DFT results

Within r²SCAN+rVV10, CuBeGaSeS2 (space group Cc) is found to have a volume of the unit cell (24 atoms) of 430.1 Å³ and a volume per atom of 17.92 Å³.
Within PBE+D3(BJ), As1 Ca2 (space group Fm-3m) is found to have a volume of the unit cell (12 atoms) of 329.5 Å³.